With hybrid DFT (HSE06), we obtain for InGaBr4 [P2/c] a calculated minimum direct band gap of 3.63 eV and a calculated electronic band gap E_g with SOC included of 3.53 eV.